DFT results

orthorhombic FeAt2 in Ibam, no. 72 | r2SCAN + spin-orbit coupling | magnetic anisotropy constant 8.04 MJ/m³ | magnetic anisotropy energy 5.7 meV per magnetic atom
hexagonal intermetallic LaLiGa in P63/mmc, no. 194 | PET-OMAD-S (machine-learned potential) (remark: without LO-TO splitting) | top optical phonon 346 cm-1
monoclinic Eu2BaSi3O10 in P21/m, no. 11 | r²SCAN | volume 14.0 Å³/atom
Nb3Co2Si in Fd-3m | r²SCAN | density 8.16 g/cm³ | cohesive energy 5.91 eV/atom | states at Fermi level 0.748 per eV per atom